First-principles data

| formula | symmetry | system | lab value | functional | result |
|---|---|---|---|---|---|
| film of palladium(001) on quartz-type silica(0001) | - | - | Pd on SiO2 (amorphous): Schottky barrier for electrons 4.2 eV (film) | r2SCAN+rVV10 with HSE06 band edges | φ$_{Bn}$ 2.75 eV |
| BaIrO$_{3}$ (barium iridate) | No. 63 | - | - | r2SCAN | DOS(E$_{F}$) 0.31 per eV per atom |
| InAlP$_{2}$ | No. 115 | (100) biaxial strain, ε = +3% | - | r2SCAN | total (electronic + ionic) dielectric constant 11.5 |
| half-Heusler YPdSb | F-43m | at 300 K | - | r2SCAN | median mean free path of heat-carrying phonons 28 nm; median group velocity of heat-carrying phonons 2.2 km s⁻¹; median lifetime of heat-carrying phonons 11 ps |